NaTe6 (C2/c) by r²SCAN+rVV10 -> energy above hull 62 meV/atom, cohesive energy 2.52 eV/atom, states at Fermi level 0.13 per eV per atom, unenhanced Sommerfeld coefficient 2.10 mJ/(mol K²), density 5.63 g/cm³, formation energy with spin-orbit coupling -0.205 eV/atom